Computed values

[r2SCAN+rVV10 shifted to the HSE06 gap] orthorhombic LiTlThSe3 (Cmcm): onset of direct absorption at 1 per μm = 3.17 eV, calculated onset above band gap = 0.56 eV, onset of direct absorption at 10 per μm = 3.39 eV, direct absorption at 589 nm = 0.00 per μm, efficiency of an ideal solar cell 0.5 μm thick by direct absorption = 2.8 %
[r2SCAN+U shifted to the HSE06 gap] monoclinic MgCrF5 (P21/c): onset of direct absorption at 1 per μm = 5.28 eV, calculated onset above band gap = 0.39 eV, onset of direct absorption at 10 per μm = 8.44 eV, direct absorption at 589 nm = 0.00 per μm, efficiency of an ideal solar cell 0.5 μm thick by direct absorption = 0.0 %